DFT results

Within r2SCAN+rVV10, Zr3HfSe2Te6 in P2/m ((010) biaxial strain, ε = -1.2%) is found to have a longest Te bond length in the first coordination shell of 2.925 Å and a strain perpendicular to the (010) plane of 0.405 %.